{"formula": "RbTl2Ni2F7", "sg": "I4/mmm", "xc": "r2SCAN+U", "unit cell volume [Å³]": 366.2, "number of atoms in the cell": 24}
{"formula": "PrCoSi", "sg": "P4/nmm", "xc": "DFT (PBEsol)", "unit cell volume [Å³]": 104.7, "number of formula units Z": 2, "volume per atom [Å³]": 17.46}
{"formula": "K2NaOI", "sg": "Cmcm, no. 63", "xc": "r2SCAN+rVV10", "unit cell volume [Å³]": 592.0, "number of formula units Z": 4, "volume per atom [Å³]": 29.60}
{"formula": "LiCuO2", "sg": "I41/a, no. 88", "xc": "HSEsol", "unit cell volume (Z = 8) [Å³]": 283.8}
{"formula": "orthorhombic BaGeO3", "xc": "DFT (r2SCAN)", "unit cell volume (Z = 4) [Å³]": 341.6}
{"formula": "Co3Ga7", "sg": "Im-3m, no. 229", "xc": "DFT (r2SCAN)", "unit cell volume (40 atoms) [Å³]": 587.2}
{"formula": "TeSe2", "sg": "C2/m, no. 12", "xc": "r2SCAN+D3(BJ)", "unit cell volume (6 atoms) [Å³]": 190.9}
{"formula": "BaCa2Ag", "sg": "P4/mmm, no. 123", "xc": "vdW-DF-cx", "unit cell volume [Å³]": 141.8, "number of formula units Z": 1, "volume per atom [Å³]": 35.44}
{"formula": "Ti4RhCo", "sg": "P4/mmm, no. 123", "xc": "SevenNet-l3i5 (machine-learned potential)", "unit cell volume [Å³]": 90.54, "number of atoms in the cell": 6}
{"formula": "Na4B2O5", "sg": "C2/c, no. 15", "xc": "DFT (r2SCAN)", "unit cell volume [Å³]": 557.5, "number of formula units Z": 4, "volume per atom [Å³]": 12.67}
{"formula": "MnFe", "sg": "P4/mmm", "xc": "DFT (r2SCAN)", "unit cell volume [Å³]": 25.36, "number of atoms in the cell": 2}
{"formula": "Li3O(NO2)", "sg": "Amm2, no. 38", "xc": "DFT (r2SCAN)", "unit cell volume (14 atoms) [Å³]": 128.5, "volume per atom [Å³]": 9.180}
{"formula": "FrLuTe2", "sg": "P63/mmc, no. 194", "xc": "DFT (r2SCAN)", "unit cell volume (Z = 2) [Å³]": 313.5}
{"formula": "CdAs2", "sg": "I4122, no. 98", "xc": "DFT (PBEsol)", "unit cell volume (12 atoms) [Å³]": 296.0}
{"formula": "Ca2MgCu3Sn4", "sg": "P-4m2, no. 115", "xc": "DFT (r2SCAN)", "unit cell volume [Å³]": 220.4, "number of atoms in the cell": 10}
{"formula": "HfAuZn4", "sg": "P6/mmm, no. 191", "xc": "DFT (r2SCAN)", "unit cell volume (6 atoms) [Å³]": 94.52, "volume per atom [Å³]": 15.75}
{"formula": "ScNi4In", "sg": "F-43m, no. 216", "xc": "DFT (r2SCAN)", "unit cell volume (24 atoms) [Å³]": 319.2}
{"formula": "In4O", "sg": "P-3m1", "xc": "DFT (r2SCAN)", "unit cell volume [Å³]": 222.7, "number of atoms in the cell": 10, "volume per atom [Å³]": 22.27}
{"formula": "NbTe", "sg": "P63/mmc", "xc": "DFT (PBEsol)", "unit cell volume (4 atoms) [Å³]": 90.88}
{"formula": "AgVBr4", "sg": "C2/c, no. 15", "xc": "r2SCAN+U+rVV10", "unit cell volume [Å³]": 637.7, "number of atoms in the cell": 24}
{"formula": "Li2ScGaSe2Te2", "sg": "P1, no. 1", "xc": "PET-OMAD-S (machine-learned potential)", "unit cell volume (16 atoms) [Å³]": 420.3, "volume per atom [Å³]": 26.27}
{"formula": "MnB4", "sg": "P21/c", "xc": "r2SCANh", "unit cell volume [Å³]": 142.8, "number of atoms in the cell": 20}
{"formula": "FeCd6", "sg": "Cmcm", "xc": "MACE-MPA-0 (machine-learned potential)", "unit cell volume [Å³]": 592.0, "number of atoms in the cell": 28}
{"formula": "Sr3La4O9", "sg": "R3", "xc": "hybrid DFT (HSE06)", "unit cell volume (hexagonal axes, Z = 3) [Å³]": 889.2}